Compound & Space group & Theory & Result \\
\hline
orthorhombic ZnCdO$_{2}$ & Cmmm & DFT (PBEsol) & volume of the conventional unit cell 233.4 Å³; number of atoms in the cell 16 \\
orthorhombic VZrP & Pnma & DFT (PBEsol) & volume of the conventional unit cell (12 atoms) 178.7 Å³; volume per atom 14.89 Å³ \\
trigonal WCsSO$_{6}$ & P312 & DFT (r2SCAN) & volume of the conventional unit cell (9 atoms) 143.6 Å³; volume per atom 15.95 Å³ \\
tetragonal Ti$_{2}$HfScSb$_{2}$ & I4mm & hybrid DFT (HSE06) & volume of the conventional unit cell 243.5 Å³; number of formula units Z 2 \\
tetragonal Al$_{2}$MgTe$_{2}$O$_{10}$ & P4$_{2}$/mnm & DFT (r2SCAN) & volume of the conventional unit cell (Z = 2) 302.4 Å³; volume per atom 10.08 Å³ \\
BaMg2PAs & P4mm & DFT (r2SCAN) & volume of the conventional unit cell (Z = 1) 144.7 Å³ \\
KMgHF2 & P-3m1 & r2SCAN+rVV10 & volume of the conventional unit cell 187.2 Å³; number of atoms in the cell 15 \\
Ca3NiMnO6 & R-3c & r2SCAN+U & volume of the conventional unit cell (hexagonal axes, Z = 6) 757.0 Å³; volume per atom 11.47 Å³ \\
rhombohedral Mn$_{4}$O$_{3}$S$_{3}$ & R32 & MACE-MPA-0 (machine-learned potential) & volume of the conventional unit cell (hexagonal axes, Z = 3) 453.8 Å³ \\
tetragonal MoTiN$_{2}$ & P4/mmm & revTPSS & volume of the conventional unit cell (4 atoms) 39.31 Å³ \\
orthorhombic SnCa$_{2}$Ge$_{5}$Se$_{8}$ & Cmmm & r2SCAN+rVV10 & volume of the conventional unit cell 755.8 Å³; number of formula units Z 2; volume per atom 23.62 Å³ \\
orthorhombic Mg$_{2}$OSe & Pmmn & hybrid DFT (HSE06) & volume of the conventional unit cell (Z = 2) 120.3 Å³ \\
orthorhombic In$_{3}$BAs$_{4}$ & Pmm2 & GFN1-xTB (tight binding) & volume of the conventional unit cell (8 atoms) 183.4 Å³ \\
monoclinic Sn$_{2}$VNbS$_{6}$Se$_{2}$ & Cm & DFT (PBEsol) & volume of the conventional unit cell (24 atoms) 541.1 Å³ \\
tetragonal NiIrSi & P4/nmm & PET-OMat-S (machine-learned potential) & volume of the conventional unit cell 75.53 Å³; number of atoms in the cell 6 \\
epsilon-FeSi & - & revPBE & volume of the conventional unit cell (Z = 4) 89.12 Å³ \\
rhombohedral Zn$_{2}$Hg$_{3}$S$_{4}$Te & R3m & HISS & volume of the conventional unit cell (hexagonal axes) 742.1 Å³; number of atoms in the cell 30 \\
rhombohedral SnZn$_{2}$SiO$_{6}$ & R3 & PET-OMAD-S (machine-learned potential) & volume of the conventional unit cell (hexagonal axes) 305.1 Å³; number of formula units Z 3; volume per atom 10.17 Å³ \\
Ga16Sn7ReO32 & #8 & DFT (r2SCAN) & volume of the conventional unit cell (112 atoms) 1658 Å³ \\
orthorhombic Sc$_{3}$MgGeN$_{5}$ & Cmc2$_{1}$ & DFT (r2SCAN) & volume of the conventional unit cell 904.0 Å³; number of formula units Z 8; volume per atom 11.30 Å³ \\
trigonal AlIn$_{2}$As$_{2}$Sb & P3m1 & PET-OMAD-S (machine-learned potential) & volume of the conventional unit cell (6 atoms) 170.4 Å³ \\
cubic GaIr$_{2}$Sc & Fm-3m & DFT (r2SCAN) & volume of the conventional unit cell (16 atoms) 239.8 Å³ \\
tetragonal Sn$_{2}$SrCaSe$_{6}$ & P4/mmm & DFT (PBEsol) & volume of the conventional unit cell (10 atoms) 286.0 Å³ \\
orthorhombic SiSe$_{2}$ & - & PBEsol+D3 & volume of the conventional unit cell (Z = 4) 309.9 Å³ \\